Computed values

According to r2SCAN+rVV10, cubic Cs1 N2 V1 [Fd$\bar{3}$m] has a volume of the unit cell (32 atoms) of 569.9 Å³.
At the r2SCAN+D3(BJ) level, orthorhombic C1 Se2 [Pnma] shows a volume of the unit cell of 350.8 Å³ and a number of formula units Z of 4.